Simulation summary

According to r2SCAN+rVV10, amorphous Si88C12 at 2.352 g/cm³ (remark: a learned potential made the glass) has a Young's modulus of 129.704 GPa, a mean bond length of 2.270 Å, a formation energy of 0.270 eV/atom and a pressure of -2.412 GPa.
According to r2SCAN+rVV10, amorphous B$_{0.889}$N$_{0.111}$:H (10 at.% H, 2.234 g/cc) (remark: a learned potential made the glass) has a Young's modulus of 280 GPa, a mean coordination of 5.30, a mean bond length of 1.739 Å, a formation energy of 0.00695 eV/atom and a pressure of 1.7 GPa.